First-principles data

cubic IrPtAl2 in Fm-3m, no. 225 was studied in r²SCAN, where its heat of formation equals -0.9 eV atom⁻¹.

Within r²SCAN, tetragonal LaAgOS in P4/nmm, no. 129 is found to have a crystal density of 6.50 g cm⁻³, a signed distance to the hull of all other phases (positive above) of -16 meV/atom and a cohesion energy of 5.37 eV atom⁻¹. In experiments on it, the density is 6.3 g/cm³ (directly measured, not from X-ray cell, measured density).